Q: What does DFT-r2SCAN give for Y2S3 [Pnma, No. 62]?
A: The static dielectric constant ε0 is 17.

Task: estimate the DFT-r2SCAN result for MoO3 [P6_3, No. 173] (+2.4% biaxial strain in the (10-10) plane).
Answer: static dielectric constant ε0 14
Experimentally, unstrained MoO3 (Pnma) has a static permittivity of 18 (298 K, at 1-40 kHz).

Task: estimate the DFT-PBEsol result for MgCdZn4Se2Te4 [C222, No. 21] (+2.4% shear strain between [100] and [010]) (remark: doubtful).
Answer: static dielectric constant ε0 11

Task: estimate the DFT-r2SCAN result for ZrSnO4 [C2/c, No. 15].
Answer: static dielectric constant ε0 22

Q: What does DFT-PBEsol give for chalcopyrite ZnGeP2 (-1% biaxial strain in the (001) plane)?
A: The static dielectric constant ε0 is 14.
In experiments on unstrained ZnGeP2 (chalcopyrite, I-42d), the static permittivity is 11.48.

Task: estimate the DFT-r2SCAN result for PdF4 [Fdd2, No. 43].
Answer: static dielectric constant ε0 5

Task: estimate the DFT-r2SCAN result for LiInW2O8 [C2/c].
Answer: static dielectric constant ε0 15

Task: estimate the DFT-r2SCAN result for La3AgSiS7 [P6_3, No. 173].
Answer: static dielectric constant ε0 15

Task: estimate the DFT-r2SCAN result for SrO [P6_3/mmc, No. 194] (started as P63/mmc).
Answer: static dielectric constant ε0 9
Measurements on SrO (phase not stated) find a static permittivity of 13.3 (ceramic, at 1 MHz).

Task: estimate the DFT-r2SCAN result for La4Zr3O12 [P-1, No. 2].
Answer: static dielectric constant ε0 22

Task: estimate the r2SCAN and r2SCAN+rVV10 result for Tl3SbS4 [P-1, No. 2].
Answer: static dielectric constant ε0 22

Task: estimate the DFT-r2SCAN result for AgAsTeO6 [P-31c, No. 163].
Answer: static dielectric constant ε0 9